Simulation summary

r²SCAN+rVV10 gives C26H19N3O6 [C2, #5] a bulk modulus K of 13 GPa.
rMGGAC predicts that CdZn7S6Se2 [P3m1] has a computed E_g (direct) of 2.431 eV.
HSE06+SOC gives valence-band holes in BaCaMgTe3 [Cmcm, #63] a Seebeck coefficient at 600 K and a carrier concentration of 1e+18 cm⁻³ of 564 uV/K, a Seebeck coefficient at 600 K and a carrier concentration of 1e+19 cm⁻³ of 370 uV/K, a Seebeck coefficient at 600 K and a carrier concentration of 1e+20 cm⁻³ of 198 uV/K and a Seebeck coefficient at 600 K and a carrier concentration of 1e+21 cm⁻³ of 69 uV/K.
LDA predicts that body-centered cubic SF6 (at 8 GPa) has a lowest Γ-point phonon frequency excluding acoustic modes (imaginary reported as negative) of -119.2 cm-1.
evGW0@r²SCAN gives Pb3SnTe4 [Cmmm, #65] a computed E_g (direct) of 0.506 eV.
r²SCAN+rVV10 gives C11H10Cu2I2N2S [P-1, #2] a m_e* along a of 0.81 m0 and a conduction-band effective mass at 12° from [011] of 22 m0.
r2SCAN gives La4Ir3 [C2/m] a reflectance dip wavelength of 650 nm and a reflectance at the dip of 43 %.
r2SCAN gives Sr3AgBiO6 [R-3c] a Fröhlich α (electrons) of 2.05, a conduction-band polaron binding energy of 101 meV, a polaron mass for electrons of 0.64 m0, a hole–LO-phonon Fröhlich coupling α_h of 6.95 and an average ħω_LO of 48 meV.